Computed values

r2SCAN+rVV10 run on film of Na₂Se(111) [Fm3̄m] on GaAs(111)B [F4̄3m], lattice match 2 finished: work of separation per unit area = 0.765 J m⁻², shortest nearest-neighbor distance across the interface = 2.35 Å, interface dipole Δ = -1.85 eV
r2SCAN+rVV10 run on a-Ge₃₂Te₆₈ (at.%) (remark: a learned potential made the glass) finished: density ρ = 5.458 g cm⁻³, Young modulus = 22.002 GPa, average CN = 2.737, bond length (mean) = 2.696 Å, formation energy relative to the pure elements = 0.062 eV/atom
SCAN run on cubic Cr₂₃C₆ (Fm3̄m), N_{C} center, substituted fraction x = 1/6 (remark: doubtful: it includes the strain energy of another functional's geometry) finished: ΔE_sub = -0.40 eV
DFT (r2SCAN) run on tetragonal Ca₂Ge₇O₁₆ (P4̄b2), 300 K finished: median group velocity of heat-carrying phonons along the direction of highest thermal conductivity = 1.9 km s⁻¹, median relaxation time of heat-carrying phonons along the highest-κ direction = 4.3 ps